First-principles data

crystal  symmetry  theory  μ_p from AMSET at 300 K and 10¹⁹ holes/cm³ [cm²/Vs]  hole POP scattering rate at 300 K (undoped crystal) [per ps]  fraction of hole scattering due to polar phonons in the pure crystal at 300 K [%]
K6MgO4  P63mc, no. 186  AMSET (r2SCAN's bands fitted to HSE06's, with spin-orbit coupling)  2  310.7  97